| crystal | symmetry | method | result |
|---|---|---|---|
| Zn2SeTe | P3m1 | PET-OMAD-S (machine-learned potential) | unit cell volume 100.7 Å³; number of formula units Z 1 |
| SrAu3Bi3 | P63/m | r2SCAN+rVV10 | volume of the conventional unit cell 375.5 Å³; number of atoms in the cell 14; volume per atom 26.82 Å³ |
| Cs₁₅AgPd₈I₁₆Cl₃₂ | No. 5 | HSEsol | cell volume 4730 Å³; number of formula units Z 2 |
| MgGeAs₂ | No. 122 | DFT (PBEsol) | volume of the unit cell 394.3 Å³; number of formula units Z 4; volume per atom 24.64 Å³ |
| Sr₄O₃ | No. 215 | AM05 | conventional cell volume (Z = 1) 179.8 Å³ |
| MoTiCSi | No. 160 | DFT (r2SCAN) | unit cell volume (hexagonal axes, 12 atoms) 156.6 Å³ |
| AuSn₂Sb₂ | No. 41 | DFT (PBEsol) | unit cell volume 507.7 Å³; number of formula units Z 4 |
| Dy6Y4FeZn3 | P63/mmc | DFT (PBE) | volume of the unit cell (28 atoms) 731.9 Å³ |
| MgPtPd₂ | No. 123 | rVV10 | unit-cell volume 64.02 Å³; number of formula units Z 1 |
| Li6Au5Zn | C2/m | DFT (r2SCAN) | volume of the unit cell 356.4 Å³; number of formula units Z 2 |
| Au₂ZnSnS₄ | No. 82 | SevenNet-0 (machine-learned potential) | unit-cell volume (16 atoms) 385.3 Å³; volume per atom 24.08 Å³ |
| half-Heusler LiMgBi | - | DFT (r2SCAN) | unit cell volume (12 atoms) 310.9 Å³ |